NiAuF6 in C2/c by r2SCAN+U -> valence band edge splitting ΔE$_v$ between spin channels 0.76 eV, energy separation between the spin-up and spin-down conduction band minima 0.02 eV